With DFT (r2SCAN), we obtain for ThUO2N2 (R-3m) a volume of the unit cell (hexagonal axes) of 241.6 Å³ and a number of formula units Z of 3.